Computed values

We ran HSE06 on an indium-on-cadmium substitution (In_Cd) in MgCdSi2P4 (I-4) and found that its transition level above valence band (+1/0) is 2.07 eV and its transition level below conduction band (+1/0) is 0.04 eV.
We ran PBEsol+SOC on Co6ZnGaPb4 (P6/mmm) and found that its density of states within about 0.4 eV of the Fermi level is 1.166 states/eV per atom, its largest spin moment on one atom is 0.868 μB and its largest orbital moment on one atom, in size is 0.100 μB.
We ran r²SCAN on V2MoFe (P4/mmm) and found that its interband ε2 (3 eV) is 22 and its interband ε2 (5 eV) is 12.
When La4PdSi3 (Pmm2) is calculated with r²SCAN, the magnetisation is 0.005 T and the spin polarisation at Fermi level is 33 %.
When CaVP2O7 (P-1) is calculated with r²SCAN+U, the energy above hull is 0.0 meV/atom and the density is 3.43 g/cm³.
We ran r²SCAN+U on NaBi2MnO6 (R3) and found that its nearest neighbours (Mn–O) is 1.90 Å, its nearest neighbours (Na–O) is 2.22 Å and its nearest neighbours (Bi–O) is 2.27 Å.
We ran r²SCAN on BaAg2Ga2 (P4/nmm) and found that its reflectance (450 nm) is 63 %, its reflectance (550 nm) is 70 %, its reflectance (633 nm) is 68 % and its reflectance (650 nm) is 68 %.
When C12H10MnN2O6 (C2/c) is calculated with r²SCAN+rVV10, the field gradient Vzz (N) is -7.72 ×10²¹ V/m², the field gradient's asymmetry (N) is 0.10, the quadrupole coupling size (N) is 3.82 MHz, the highest NQR line (N) is 2.96 MHz, the field gradient Vzz (Mn) is 3.54 ×10²¹ V/m² and the field gradient's asymmetry (Mn) is 0.50.
When W6Nb5MoPt4 (I-42m) is calculated with PET-OMAD-S (machine-learned potential) (remark: doubtful: it relaxed to a cell whose proportions differ from the given one's by over 8%), the bulk modulus is 252 GPa.
We ran HSE06 on the (10-1) surface plane of YNMO (Y2NiMnO6) (P21/c) (top layer O, then O and O, from the bulk band edges) and found that its surface electron affinity is 3.5 eV.
When Ca3Pt2In3 (P-62m) is calculated with r²SCAN, the colour CIELAB (L*) is 81, the colour CIELAB (a*) is 1, the colour CIELAB (b*) is 4 and the colour CIELAB (C*) is 4.
When YZr2B6 (P6/mmm) is calculated with r²SCAN, the interband ε2 (0.5 eV) is 5.8, the interband ε2 (0.75 eV) is 8.8, the interband ε2 (1 eV) is 6.9, the interband ε2 (1.25 eV) is 8.6, the interband ε2 (1.5 eV) is 12 and the interband ε2 (2 eV) is 16.